Experiment gives GaSb (F-43m) a thermal conductivity of 35 W/(m K) (zincblende, 300 K).
Task: estimate the r2SCAN+rVV10 result for zinc-blende GaSb (F-43m) (temperature: 300).
Answer: κ_L,c(300 K) from DFT (r2SCAN) + phonon BTE 37.53 W/m-K

Q: What does r2SCAN meta-GGA give for the (112) surface of Y2MgAu6 (I4/mmm)?
A: The γ_surf is 0.97 J/m².

Task: estimate the r2SCAN+rVV10 with HSE06 band edges result for P substituting for Se in 2H-WSe2 (in the growth that favours it most).
Answer: defect formation energy at mid-gap 0.54 eV

Q: What does r2SCAN meta-GGA give for MnAu7 (I4/mmm)?
A: The modulus of elasticity in shear is 27.1 GPa, the elastic modulus is 76.5 GPa, the Poisson coefficient is 0.41, the density is 17.2 g/cc, the bulk modulus is 147 GPa and the universal elastic anisotropy index is 0.66.

Q: What does DFT (PBEsol) give for HfNbWAl9 (Fmm2)?
A: The density is 6.163 g/cc, the avg. NN distance r_NN is 2.686 angstrom, the unit-cell edge length a is 5.421 angstrom, the length of lattice vector b is 8.529 angstrom, the lattice constant c is 16.27 angstrom and the ⟨d⟩ from the Hf site to its 12 NNs is 2.823 angstrom.

Q: What does r2SCAN+rVV10 give for CdIn4Sb4Se (R3m)?
A: The incompressibility is 46 GPa.

Q: What does r2SCAN meta-GGA give for Fr3ZnH5 (I4/mcm)?
A: The conduction-band effective mass is 0.77 m_e.

Task: estimate the DFT (PBEsol) result for Co2Pd3Ni4 (C2/m).
Answer: cell volume per atom 11.9 Å³/atom